Computed values

Crystal & Symmetry & Method & Result \\
\hline
trigonal AlVW & P3m1 & MS-PBEl & DOS near E_F (about ±0.2 eV) 0.410 states/eV per atom; mean magnitude of the group velocity on the Fermi surface 4.090 10⁵ m/s \\
orthorhombic B2LuRu & Pnma & r2SCAN meta-GGA & plasma energy ħω_p 2.09 eV; square root of the mean-square Fermi velocity 1.82 ×10⁵ m/s; ρ·λ 22.4 ×10⁻¹⁶ Ω m²; lowest plasma frequency ω_p 1.97 eV; maximum plasma frequency 2.19 eV; ρ_0λ along the best axis 20.5 ×10⁻¹⁶ Ω m² \\
cubic CoCrMnSi & F-43m & r2SCAN meta-GGA & magnetic moment at the Cr site -2.20 μ_B; magnetic moment at the Mn site 3.22 μ_B; magnetic moment at the Co site 1.19 μ_B \\
orthorhombic PtRh5Ta6 & Immm & r2SCAN meta-GGA & worst-axis resistivity scaling figure of merit ρ_0 × λ 7.86 ×10⁻¹⁶ Ω m² \\